Computed values

RhCo₂Pt₂Al₅ (P4/mmm) | DFT-PBEsol (remark: without LO-TO splitting) | highest Γ-point phonon frequency 404 1/cm
CaBiTaO₅ (P2₁/c) | r2SCANh (remark: without LO-TO splitting) | highest Γ-point phonon frequency 865 1/cm